DFT results

- TmCoGe2 [Cmcm]: r²SCAN unscreened plasma energy of free electrons 4.79 eV, least unscreened plasma energy over polarisations 2.75 eV, lowest plasmon 17.03 eV, sunlight absorbed by an opaque piece 47 %, daylight through a 10 nm film 37 %, width of hyperbolic range 0.00 eV
- RbZr2Se6 [Immm]: r2SCAN+rVV10 unscreened plasma energy of free electrons 4.34 eV, least unscreened plasma energy over polarisations 0.07 eV, lowest plasmon 16.21 eV, interband onset 1.46 eV, sunlight absorbed by an opaque piece 59 %
- MgIrZnSi [P-6m2]: r²SCAN unscreened plasma energy of free electrons 5.42 eV, least unscreened plasma energy over polarisations 1.32 eV, lowest plasmon 18.19 eV, sunlight absorbed by an opaque piece 49 %, width of hyperbolic range 0.57 eV
- Pd5Bi4 [I4/m]: r²SCAN unscreened plasma energy of free electrons 3.78 eV, least unscreened plasma energy over polarisations 3.55 eV, lowest plasmon 10.99 eV, plasmonic quality −ε1/ε2 at 633 nm 0.43, sunlight absorbed by an opaque piece 34 %, daylight through a 10 nm film 25 %
- ordered Ba0.5Ca0.5Mg [P4/mmm]: r²SCAN unscreened plasma energy of free electrons 3.81 eV, least unscreened plasma energy over polarisations 3.48 eV, lowest plasmon 8.71 eV, plasmonic quality −ε1/ε2 at 633 nm 0.37, sunlight absorbed by an opaque piece 35 %, daylight through a 10 nm film 36 %
- TiNbMnRu [P4mm]: r²SCAN unscreened plasma energy of free electrons 4.07 eV, least unscreened plasma energy over polarisations 3.60 eV, lowest plasmon 10.77 eV, sunlight absorbed by an opaque piece 41 %, daylight through a 10 nm film 10 %, width of hyperbolic range 0.00 eV
- Nd3Pt7Sb4 [C2/m]: r²SCAN unscreened plasma energy of free electrons 3.17 eV, least unscreened plasma energy over polarisations 2.32 eV, lowest plasmon 13.52 eV, sunlight absorbed by an opaque piece 47 %, daylight through a 10 nm film 24 %, width of hyperbolic range 0.00 eV
- Mg3AgAu12 [P4/mmm]: r²SCAN unscreened plasma energy of free electrons 7.65 eV, least unscreened plasma energy over polarisations 7.34 eV, plasmonic quality −ε1/ε2 at 633 nm 2.4, sunlight absorbed by an opaque piece 20 %, daylight through a 10 nm film 47 %, width of hyperbolic range 0.00 eV
- YMn2Ga2C [P4/mmm]: r²SCAN unscreened plasma energy of free electrons 3.08 eV, least unscreened plasma energy over polarisations 3.02 eV, lowest plasmon 15.22 eV, sunlight absorbed by an opaque piece 46 %, daylight through a 10 nm film 24 %, width of hyperbolic range 0.00 eV
- ordered LaSe0.5S0.5 [R-3m]: r2SCAN+rVV10 unscreened plasma energy of free electrons 3.89 eV, least unscreened plasma energy over polarisations 2.83 eV, lowest plasmon 11.61 eV, plasmonic quality −ε1/ε2 at 633 nm 1.2, sunlight absorbed by an opaque piece 41 %, daylight through a 10 nm film 76 %
- SrCdGa3 [I-4m2]: r²SCAN unscreened plasma energy of free electrons 4.83 eV, least unscreened plasma energy over polarisations 3.66 eV, lowest plasmon 11.90 eV, sunlight absorbed by an opaque piece 40 %, daylight through a 10 nm film 16 %, width of hyperbolic range 0.00 eV
- BaRhZn2 [Cmcm]: r²SCAN unscreened plasma energy of free electrons 4.06 eV, least unscreened plasma energy over polarisations 2.60 eV, lowest plasmon 9.93 eV, plasmonic quality −ε1/ε2 at 633 nm 0.26, sunlight absorbed by an opaque piece 42 %, daylight through a 10 nm film 33 %
- SrPd3Zn2 [P6/mmm]: r²SCAN unscreened plasma energy of free electrons 5.27 eV, least unscreened plasma energy over polarisations 3.62 eV, lowest plasmon 8.10 eV, plasmonic quality −ε1/ε2 at 633 nm 0.27, sunlight absorbed by an opaque piece 37 %, daylight through a 10 nm film 25 %
- Zr7As2P2 [Imm2]: r²SCAN unscreened plasma energy of free electrons 2.40 eV, least unscreened plasma energy over polarisations 1.70 eV, lowest plasmon 18.25 eV, sunlight absorbed by an opaque piece 48 %, daylight through a 10 nm film 30 %, width of hyperbolic range 0.00 eV
- Zr6Bi2Sb [P-62m]: r²SCAN unscreened plasma energy of free electrons 2.06 eV, least unscreened plasma energy over polarisations 1.94 eV, lowest plasmon 16.71 eV, plasmonic quality −ε1/ε2 at 633 nm 0.26, sunlight absorbed by an opaque piece 45 %, daylight through a 10 nm film 31 %
- BaLa2Mg9 [R-3m]: r²SCAN unscreened plasma energy of free electrons 3.14 eV, least unscreened plasma energy over polarisations 3.04 eV, lowest plasmon 9.99 eV, plasmonic quality −ε1/ε2 at 633 nm 0.71, sunlight absorbed by an opaque piece 33 %, daylight through a 10 nm film 29 %
- Mg2Ag6Zn [P4_2/mnm]: r²SCAN unscreened plasma energy of free electrons 6.43 eV, least unscreened plasma energy over polarisations 6.09 eV, lowest plasmon 7.54 eV, plasmonic quality −ε1/ε2 at 633 nm 4.7, sunlight absorbed by an opaque piece 15 %, daylight through a 10 nm film 45 %
- TbIrGe [Pnma]: r²SCAN unscreened plasma energy of free electrons 2.87 eV, least unscreened plasma energy over polarisations 2.41 eV, lowest plasmon 17.26 eV, sunlight absorbed by an opaque piece 52 %, daylight through a 10 nm film 31 %, width of hyperbolic range 0.00 eV
- Y4AsTe3 [I4/mmm]: r2SCAN+rVV10 unscreened plasma energy of free electrons 4.51 eV, least unscreened plasma energy over polarisations 2.64 eV, lowest plasmon 1.84 eV, width of clear window above plasmon 0.00 eV, sunlight absorbed by an opaque piece 50 %, daylight through a 10 nm film 76 %
- Ag2ZnAl [Imm2]: r²SCAN unscreened plasma energy of free electrons 7.62 eV, least unscreened plasma energy over polarisations 7.30 eV, lowest plasmon 11.68 eV, plasmonic quality −ε1/ε2 at 633 nm 0.45, sunlight absorbed by an opaque piece 29 %, daylight through a 10 nm film 17 %
- Sc3SnC [Pm-3m]: r²SCAN unscreened plasma energy of free electrons 2.99 eV, lowest plasmon 0.65 eV, interband onset 0.90 eV, width of clear window above plasmon 0.25 eV, sunlight absorbed by an opaque piece 55 %, daylight through a 10 nm film 27 %
- SrPd6Si4 [P-6m2]: r²SCAN unscreened plasma energy of free electrons 3.89 eV, least unscreened plasma energy over polarisations 3.21 eV, lowest plasmon 17.07 eV, plasmonic quality −ε1/ε2 at 633 nm 0.30, sunlight absorbed by an opaque piece 40 %, daylight through a 10 nm film 36 %
- Cu2Ag5Zn4 [C2/m]: r²SCAN unscreened plasma energy of free electrons 7.78 eV, least unscreened plasma energy over polarisations 7.70 eV, plasmonic quality −ε1/ε2 at 633 nm 2.2, sunlight absorbed by an opaque piece 18 %, daylight through a 10 nm film 36 %, width of hyperbolic range 0.00 eV
- Mg3PdIn3Ge2 [P-62m]: r²SCAN unscreened plasma energy of free electrons 4.17 eV, least unscreened plasma energy over polarisations 3.47 eV, lowest plasmon 13.36 eV, plasmonic quality −ε1/ε2 at 633 nm 0.17, sunlight absorbed by an opaque piece 36 %, daylight through a 10 nm film 13 %
- LaYGa3 [Cmcm]: r²SCAN unscreened plasma energy of free electrons 2.63 eV, least unscreened plasma energy over polarisations 1.79 eV, lowest plasmon 13.23 eV, sunlight absorbed by an opaque piece 50 %, daylight through a 10 nm film 32 %, width of hyperbolic range 0.03 eV
- HfTiNb [C2/m]: r²SCAN unscreened plasma energy of free electrons 3.50 eV, least unscreened plasma energy over polarisations 3.17 eV, lowest plasmon 13.24 eV, sunlight absorbed by an opaque piece 38 %, daylight through a 10 nm film 21 %, width of hyperbolic range 0.00 eV
- Ir2PdZn4 [I4/mmm]: r²SCAN unscreened plasma energy of free electrons 4.48 eV, least unscreened plasma energy over polarisations 3.58 eV, lowest plasmon 12.92 eV, plasmonic quality −ε1/ε2 at 633 nm 0.17, sunlight absorbed by an opaque piece 42 %, daylight through a 10 nm film 30 %
- NbWMo3 [C2/m]: r²SCAN unscreened plasma energy of free electrons 7.07 eV, least unscreened plasma energy over polarisations 6.68 eV, lowest plasmon 10.91 eV, plasmonic quality −ε1/ε2 at 633 nm 0.07, sunlight absorbed by an opaque piece 34 %, daylight through a 10 nm film 15 %
- ZrNbP [Pnma]: r²SCAN unscreened plasma energy of free electrons 3.28 eV, least unscreened plasma energy over polarisations 3.00 eV, lowest plasmon 19.69 eV, sunlight absorbed by an opaque piece 44 %, daylight through a 10 nm film 20 %, width of hyperbolic range 0.00 eV
- RuCuZn [P4/nmm]: r²SCAN unscreened plasma energy of free electrons 5.22 eV, least unscreened plasma energy over polarisations 3.49 eV, lowest plasmon 13.43 eV, plasmonic quality −ε1/ε2 at 633 nm 0.17, sunlight absorbed by an opaque piece 35 %, daylight through a 10 nm film 13 %
- Sc3Ir [Pnma]: r²SCAN unscreened plasma energy of free electrons 1.81 eV, least unscreened plasma energy over polarisations 1.71 eV, lowest plasmon 11.98 eV, sunlight absorbed by an opaque piece 48 %, daylight through a 10 nm film 29 %, width of hyperbolic range 0.00 eV
- Ti5Mo [P-1]: r²SCAN unscreened plasma energy of free electrons 3.16 eV, least unscreened plasma energy over polarisations 2.50 eV, lowest plasmon 10.25 eV, plasmonic quality −ε1/ε2 at 633 nm 0.05, sunlight absorbed by an opaque piece 39 %, daylight through a 10 nm film 20 %